With DFT-r2SCAN, we obtain for ScPd2Si3 (C2/m) an energy above hull (E_hull) of 71 meV atom⁻¹, a cohesive energy per atom of 5.00 eV atom⁻¹, a DOS at E_F of 0.44 per eV per atom, a band value of the electronic specific heat coefficient of 6.18 mJ/(mol K²) and a volumetric mass density of 5.80 g cm⁻³.
Calculations on IrMg3Si3 (C2/m) with DFT-r2SCAN yield an energy above hull (E_hull) of 48 meV atom⁻¹, a cohesive energy per atom of 4.12 eV atom⁻¹, a DOS at E_F of 0.27 per eV per atom, a band value of the electronic specific heat coefficient of 4.48 mJ/(mol K²), a volumetric mass density of 4.78 g cm⁻³ and a DFT+SOC formation energy of -0.357 eV atom⁻¹.
With DFT-r2SCAN, we obtain for Na5ErMo4O16 (I41/a) an entropy of lattice vibrations at 50 K of 47 J/(mol K), an entropy of lattice vibrations at 100 K of 164 J/(mol K), an entropy of lattice vibrations at 200 K of 398 J/(mol K), an entropy of lattice vibrations at 298 K of 580 J/(mol K), an entropy of lattice vibrations at 600 K of 967 J/(mol K) and an entropy of lattice vibrations at 1000 K of 1279 J/(mol K).
Calculations on Co3MnN (Pm-3m) with DFT-r2SCAN yield an energy above hull (E_hull) of 86 meV atom⁻¹, a cohesive energy per atom of 4.59 eV atom⁻¹, a DOS at E_F of 0.22 per eV per atom, a band value of the electronic specific heat coefficient of 2.55 mJ/(mol K²) and a volumetric mass density of 7.76 g cm⁻³.
With PBEsol+DMFT, we obtain for Pb3Co11Si2 (P4/mmm) a Sommerfeld parameter γ of 249.6 mJ/(mol K²).
With r²SCAN+U, we obtain for Ni2SrTeO6 (R3) an entropy of lattice vibrations at 50 K of 12 J/(mol K), an entropy of lattice vibrations at 100 K of 48 J/(mol K), an entropy of lattice vibrations at 200 K of 129 J/(mol K), an entropy of lattice vibrations at 298 K of 199 J/(mol K), an entropy of lattice vibrations at 600 K of 350 J/(mol K) and an entropy of lattice vibrations at 1000 K of 471 J/(mol K).
With PBEsol+DMFT, we obtain for the (110) surface of TiCo2Al3 (P4/mmm) (4.0 Å film) a Sommerfeld parameter γ of 27.840 mJ/(mol K²).
Calculations on ZrRuGa (P-62m) with PBEsol+DMFT yield a Sommerfeld parameter γ of 2.022 mJ/(mol K²).
Calculations on CsSbO5H4 (P-1) with DFT-r2SCAN yield an isochoric molar heat capacity at 50 K of 42 J/(mol K), an isochoric molar heat capacity at 100 K of 76 J/(mol K), an isochoric molar heat capacity at 200 K of 128 J/(mol K), an isochoric molar heat capacity at 298 K of 162 J/(mol K), an isochoric molar heat capacity at 600 K of 211 J/(mol K) and an isochoric molar heat capacity at 1000 K of 234 J/(mol K).
Calculations on Au4WMo (Amm2) with PBEsol+DMFT yield a Sommerfeld parameter γ of 14.148 mJ/(mol K²).
With PET-OMAD-S (machine-learned potential), we obtain for InMo3 (Pm-3n) a lowest optical-branch frequency at the BZ center (negative for an imaginary mode) of 109.6 cm^-1, an isotropically averaged linear thermal expansion coefficient (TEC) at room temperature of 7.018 ×10⁻⁶ K⁻¹, a Grüneisen parameter at room temperature of 1.974, a C_p at room temperature of 94.32 J/(mol K) and an entropy S at T = 298.15 K of 119.80 J/(mol K).
With DFT-r2SCAN, we obtain for La4NS3Cl3 (P63mc) an entropy of lattice vibrations at 50 K of 50 J/(mol K), an entropy of lattice vibrations at 100 K of 140 J/(mol K), an entropy of lattice vibrations at 200 K of 283 J/(mol K), an entropy of lattice vibrations at 298 K of 381 J/(mol K), an entropy of lattice vibrations at 600 K of 564 J/(mol K) and an entropy of lattice vibrations at 1000 K of 703 J/(mol K).
With DFT-r2SCAN, we obtain for Ta4W3Al (Pmmm) an energy above hull (E_hull) of 44 meV atom⁻¹, a cohesive energy per atom of 7.56 eV atom⁻¹, a DOS at E_F of 0.49 per eV per atom, a band value of the electronic specific heat coefficient of 9.36 mJ/(mol K²), a volumetric mass density of 16.09 g cm⁻³ and a DFT+SOC formation energy of -0.145 eV atom⁻¹.
With DFT-r2SCAN, we obtain for TaHfB4 (Immm) an energy above hull (E_hull) of 23 meV atom⁻¹, a cohesive energy per atom of 7.40 eV atom⁻¹, a DOS at E_F of 0.21 per eV per atom, a band value of the electronic specific heat coefficient of 3.00 mJ/(mol K²), a volumetric mass density of 11.79 g cm⁻³ and a DFT+SOC formation energy of -0.881 eV atom⁻¹.
Calculations on amorphous Si77Ca23 oxide with r²SCAN+rVV10 (remark: a learned potential made the glass) yield a S_vib(300 K) of 1.88 k_B per atom and a zero-point vibrational energy of 96.4 meV atom⁻¹.
With DFT-r2SCAN, we obtain for Sc6As2P3S (C2/m) an energy above hull (E_hull) of 6 meV atom⁻¹, a cohesive energy per atom of 5.35 eV atom⁻¹, a DOS at E_F of 0.17 per eV per atom, a band value of the electronic specific heat coefficient of 4.8 mJ/(mol K²) and a volumetric mass density of 3.93 g cm⁻³.
Calculations on ThTi2O6 (C2/m) with DFT-r2SCAN yield an isochoric molar heat capacity at 50 K of 26.1 J/(mol K), an isochoric molar heat capacity at 100 K of 67.5 J/(mol K), an isochoric molar heat capacity at 200 K of 135.0 J/(mol K), an isochoric molar heat capacity at 298 K of 171.0 J/(mol K), an isochoric molar heat capacity at 600 K of 207.9 J/(mol K) and an isochoric molar heat capacity at 1000 K of 217.8 J/(mol K).
With r²SCAN, harmonic, at constant volume, we obtain for In4C4PH12ClF12 (F-43m) a C_v (r2SCAN, harmonic, T = 298 K) of 517 J/(mol K).
With DFT-r2SCAN, we obtain for Pt3RhCa2 (R-3m) an energy above hull (E_hull) of 0.0 meV atom⁻¹, a cohesive energy per atom of 5.36 eV atom⁻¹, a DOS at E_F of 0.35 per eV per atom, a band value of the electronic specific heat coefficient of 4.98 mJ/(mol K²), a volumetric mass density of 11.6 g cm⁻³ and a DFT+SOC formation energy of -0.902 eV atom⁻¹.
Calculations on Ag3InGa2 (Pmmn) with DFT-r2SCAN yield an energy above hull (E_hull) of 62 meV atom⁻¹, a cohesive energy per atom of 2.76 eV atom⁻¹, a DOS at E_F of 0.31 per eV per atom, a band value of the electronic specific heat coefficient of 4.38 mJ/(mol K²) and a volumetric mass density of 8.77 g cm⁻³.
Calculations on Ga4NiCo2Ir (R-3m) with PBEsol+DMFT yield a Sommerfeld parameter γ of 37.744 mJ/(mol K²).
With DFT-r2SCAN, we obtain for ZrRhGe (P-62m) an energy above hull (E_hull) of 18 meV atom⁻¹, a cohesive energy per atom of 5.99 eV atom⁻¹, a DOS at E_F of 0.67 per eV per atom, a band value of the electronic specific heat coefficient of 4.74 mJ/(mol K²) and a volumetric mass density of 8.88 g cm⁻³.
With DFT-r2SCAN, we obtain for RhPd4Zn5 (P4/mmm) an energy above hull (E_hull) of 9 meV atom⁻¹, a cohesive energy per atom of 3.50 eV atom⁻¹, a DOS at E_F of 0.27 per eV per atom, a band value of the electronic specific heat coefficient of 6.3 mJ/(mol K²) and a volumetric mass density of 10.32 g cm⁻³.
With DFT-r2SCAN, we obtain for Y6Rh2Ga (Immm) an energy above hull (E_hull) of 21 meV atom⁻¹, a cohesive energy per atom of 4.88 eV atom⁻¹, a DOS at E_F of 0.69 per eV per atom, a band value of the electronic specific heat coefficient of 14.67 mJ/(mol K²) and a volumetric mass density of 5.86 g cm⁻³.